Simulation summary

rhombohedral CdGa₄Bi₄Te in R3m
functional: SOGGA
volume of the unit cell (hexagonal axes): 953.7 Å³
number of formula units Z: 3

B1 ZrC
functional: revPBE
conventional cell volume: 105.2 Å³
number of atoms in the cell: 8

CaAgGaSb2 in P3m1
functional: MACE-MPA-0 (machine-learned potential)
cell volume (Z = 1): 139.4 Å³
volume per atom: 27.88 Å³

GdYFeSc3O6(O2)3 in P1
functional: r²SCAN
cell volume: 202.7 Å³
number of atoms in the cell: 18
volume per atom: 11.26 Å³

triclinic TlInP₂Se₆ in P1̄
functional: vdW-DF2
unit cell volume (Z = 2): 613.0 Å³

monoclinic Mg₂Sn₃GeO₆ in Cm
functional: GGA-PBEsol
volume of the conventional unit cell: 391.5 Å³
number of formula units Z: 2
volume per atom: 16.31 Å³

rhombohedral LiPrS₂ in R3̄m
functional: r²SCAN
volume of the conventional unit cell (hexagonal axes, Z = 3): 271.7 Å³
volume per atom: 22.64 Å³

hexagonal GeO₂
functional: GGA-PBEsol
unit-cell volume: 122.6 Å³
number of formula units Z: 3
volume per atom: 13.62 Å³

monoclinic PtCu₅ in C2/m
functional: r²SCAN
unit cell volume (12 atoms): 146.6 Å³

Sb3S4 in P21/m
functional: r²SCAN+rVV10
cell volume V (28 atoms): 720.7 Å³
volume per atom: 25.74 Å³

trigonal Sn₂Pb₄C₃Ge₃ in P3m1
functional: r²SCAN+rVV10
cell volume V: 278.8 Å³
number of formula units Z: 1
volume per atom: 23.23 Å³

rhombohedral Nb₄S₅ in R3m
functional: r²SCAN+rVV10
unit cell volume (hexagonal axes, 27 atoms): 453.3 Å³